| crystal | space group | method | result |
|---|---|---|---|
| In$_4$PAs$_3$ | Amm2, #38 | r²SCAN | volume of the conventional unit cell 444.5 Å³; number of formula units Z 2 |
| ZrMoNi$_2$Ga$_2$ | P$\bar{6}$2m, #189 | GGA-PBE | cell volume V (Z = 3) 266.4 Å³ |
| scandium arsenate (ScAsO$_4$) | P2$_1$/c, #14 | LDA | unit cell volume (Z = 2) 122.0 Å³ |
| Mg$_2$PtAl | P6$_3$/mmc, #194 | r²SCAN+D3(BJ)-ATM | conventional cell volume 139.9 Å³; number of atoms in the cell 8 |
| GaSe | C2/m | PET-OMat-S+D3(BJ) (machine-learned potential) | unit cell volume 590.3 Å³; number of formula units Z 12 |
| BiSbS$_3$ | Pmn2$_1$, #31 | r²SCAN+D4 | unit cell volume 503.1 Å³; number of atoms in the cell 20 |
| SrZnTeO$_5$ | C2/c, #15 | r²SCANh | cell volume (Z = 4) 430.7 Å³; volume per atom 13.46 Å³ |
| germanium (Ge) | - | AM05 | unit cell volume 188.0 Å³; number of atoms in the cell 8 |
| Sc$_3$InSi$_4$O$_{14}$ | R$\bar{3}$m, #166 | SevenNet-0 (machine-learned potential) | unit cell volume (hexagonal axes, 66 atoms) 628.1 Å³ |
| AgCu$_2$SbSe$_4$ | I$\bar{4}$, #82 | r²SCAN+rVV10 | cell volume (Z = 2) 380.3 Å³; volume per atom 23.77 Å³ |
| Sc5AsS4 | C2/m | r²SCAN | cell volume V 365.0 Å³; number of atoms in the cell 20 |
| PtNiAl3 | P3m1 | GGA-PBEsol | unit cell volume (Z = 1) 73.68 Å³; volume per atom 14.74 Å³ |
| S2O7I3Cl3 | P1 | r²SCAN+D4 | unit-cell volume 342.0 Å³; number of formula units Z 1 |
| Li$_2$BiNbO$_6$ | R3, #146 | GGA-PBE | unit cell volume (hexagonal axes, 30 atoms) 342.2 Å³ |
| Ba2GaAlTe5 | Cmc21 | r²SCAN+rVV10 | cell volume 1220 Å³; number of formula units Z 4 |
| Zr4CN | Imma | GGA-PBEsol | conventional cell volume (24 atoms) 393.1 Å³ |
| Th$_3$IrH$_4$O$_4$ | Amm2, #38 | r²SCAN+rVV10 | conventional cell volume (Z = 2) 286.3 Å³ |
| ordered Ta$_{0.5}$Nb$_{0.5}$C | P4/mmm, #123 | optB86b-vdW | volume of the conventional unit cell (4 atoms) 44.99 Å³; volume per atom 11.25 Å³ |
| ordered Sr$_{0.75}$Ca$_{0.25}$F$_2$ | Pm$\bar{3}$m, #221 | GGA-PBE | volume of the conventional unit cell 192.4 Å³; number of atoms in the cell 12; volume per atom 16.03 Å³ |
| KLaSSe | R3m | PET-MAD-S 1.6 (machine-learned potential) | conventional cell volume (hexagonal axes) 366.5 Å³; number of formula units Z 3 |
| HfAuGa | F-43m | MS2 | volume of the unit cell (Z = 4) 235.7 Å³ |
| Ti$_2$N$_2$S | Cmc2$_1$, #36 | GGA-PBE | unit cell volume (20 atoms) 370.6 Å³ |
| Pt$_8$Co$_2$ZnHg | I4/mmm, #139 | MACE-MPA-0 (machine-learned potential) | cell volume 363.6 Å³; number of formula units Z 2 |
| BaCaPd2Al4 | Amm2 | HSE | conventional cell volume 360.2 Å³; number of formula units Z 2 |